r2SCAN+D4 predicts that AgPd(IO3)3 (space group P-1) has a unit cell volume of 427.6 Å³ and a number of formula units Z of 2.
r2SCAN meta-GGA predicts that Rh₂CuZn₈ (space group Immm, no. 71) has a unit cell volume (22 atoms) of 304.0 Å³.
r2SCAN meta-GGA predicts that LaV₂Cu₂ (space group P3m1, no. 156) has a unit cell volume (Z = 3) of 271.6 Å³.
r2SCAN+rVV10 gives Be2AlPN4 (space group Pmn21) a unit cell volume of 133.8 Å³ and a number of formula units Z of 2.